| compound | space group | case | theory | remark | result | experiment |
|---|---|---|---|---|---|---|
| ordered Mg0.5Zn0.5O | No. 122 | +0.75% biaxial strain in the (001) plane | DFT (LDA) | - | volume 11.6 Å^3/atom | - |
| KSbBr2F4 | No. 84 | - | DFT-r2SCAN | - | potassium electric field gradient (Vzz) 0.131 ×10²¹ V/m²; η of the EFG at K 0.00; magnitude of e²qQ/h at the K site 0.190 MHz; highest K NQR frequency 0.095 MHz; antimony electric field gradient (Vzz) -6.01 ×10²¹ V/m²; η of the EFG at Sb 0.14 | - |
| La3Ni2Sn4 | No. 12 | - | DFT-r2SCAN | - | average Bader volume of La 24.3 Å³; average Bader volume of Ni 20.2 Å³; average Bader volume of Sn 31.0 Å³ | - |
| C12H2F8N2 | No. 14 | - | r2SCAN+rVV10 | - | C 2p electron count per atom (filled states) 2.4; carbon 2p band centre (filled states only, valence band top at zero) -5.80 eV; H 1s electron count per atom (filled states) 0.6; hydrogen 1s band centre (filled states only, valence band top at zero) -6.38 eV; N 2p electron count per atom (filled states) 3.2; nitrogen 2p band centre (filled states only, valence band top at zero) -4.31 eV | - |
| CuPuCl6 | No. 12 | - | r2SCAN+U+rVV10 | - | distance between the nearest copper and chlorine atoms 2.31 Å; distance between the nearest plutonium and chlorine atoms 2.53 Å | - |
| Y2Pd4CuSb3 | P-4m2 | - | DFT-r2SCAN | - | hyperbolic bandwidth 0.00 eV; mean imaginary part of the interband dielectric function from 800 to 2500 nm 34 | - |
| In2TeS4 | No. 87 | - | r2SCAN+rVV10 shifted to the HSE06 gap | - | computed energy difference ΔE (absorption onset minus band gap) 0.43 eV; threshold energy for direct absorption of 10 per micrometer 2.95 eV; 589 nm absorption coefficient due to k-conserving transitions 0.00 per μm; photovoltaic efficiency limit of a 0.5 μm film from direct optical transitions 6.2 % | - |
| Y5Pd2In4 | No. 55 | - | DFT-r2SCAN | - | density of states at the Fermi level 0.59 per eV per atom | - |
| AgCuHgSnTe4 | No. 82 | - | PET-OMAD-S (machine-learned potential) | - | lowest optical phonon frequency at Γ (imaginary shown as negative) 26.10 cm⁻¹ | - |
| CaLaAgSe2S | No. 63 | - | r2SCAN+rVV10 shifted to the HSE06 gap | - | long-wavelength index of refraction 2.60; high-frequency dielectric constant 6.77; refractive index at 589 nm 2.83; Δn (long-wavelength limit) 0.060; refractive-index anisotropy at 589 nm 0.088; threshold energy for direct absorption of 1 per micrometer 2.70 eV | - |
| YSc2CuAl3Ge2 | No. 38 | - | DFT-r2SCAN | - | average Bader volume of Y 15.4 Å³; average Bader volume of Sc 11.9 Å³; average Bader volume of Cu 23.6 Å³; average Bader volume of Al 13.4 Å³; average Bader volume of Ge 29.4 Å³ | - |
| Gd3Si5 on ZnO(0001) | - | - | r2SCAN with HSE06 band edges | this method failed its lab check; 4f levels left out | n-type SBH -0.75 eV; p-type SBH 3.25 eV | - |
| kappa-sodium disilicate | - | - | r2SCAN shifted to the HSE06 gap | - | real part of the refractive index for E ∥ a at 589 nm 1.51; b-axis refractive index at 589 nm 1.53; n (E ∥ c, λ = 589 nm) 1.51 | Na2Si2O5 (orthorhombic, Pbcn): refractive index = 1.51 (at 589 nm, higher of two listed indices) |
| VIr2 | No. 12 | - | DFT-r2SCAN | - | crystallographic density Dx 17.44 g/cc; mean nearest-neighbour distance 2.611 Å; lattice parameter a 9.819 Å; length of lattice vector b 2.715 Å; lattice constant c 6.445 Å; ∠(a, c) of the conventional cell 105.2 deg | - |
| Pd2CuSn | Pmmm | at 4 GPa | DFT-HSE06 | - | DOS within ~0.4 eV of EF 0.358 states/eV per atom | - |
| M-fergusonite lutetium niobate | - | +1% biaxial strain in the (001) plane | DFT-HSE06 | - | volume 12.0 Å^3/atom | - |